With PBEsol, we obtain for Al₃AsSb₂ [No. 156] a wavenumber of the lowest-lying optical phonon at the Brillouin zone centre (negative if imaginary) of 44.77 1/cm, an average linear thermal expansion coefficient at 300 K of 3.708 ppm/°C, an α⊥c(300 K) of 3.920 ppm/°C, a linear thermal expansion coefficient parallel to the c axis at 300 K of 3.284 ppm/°C, an average Grüneisen parameter at 300 K of 0.467 and an isobaric heat capacity at 300 K of 135.84 J/(mol K).